First-principles data

With r2SCAN+U, we obtain for monoclinic Ni11O12 in No. 5 a unit cell volume of 428.7 Å³ and a number of atoms in the cell of 46.
With r2SCAN+D3(BJ), we obtain for HfZrSe2Te2 in P-3m1 a unit cell volume of 167.4 Å³ and a number of formula units Z of 1.
Calculations on trigonal CaInGe in No. 156 with r2SCAN meta-GGA yield a cell volume (Z = 1) of 77.85 Å³.
Calculations on rhombohedral Co4Al3Si in No. 146 with r2SCAN+rVV10 yield a cell volume (hexagonal axes, Z = 3) of 272.5 Å³.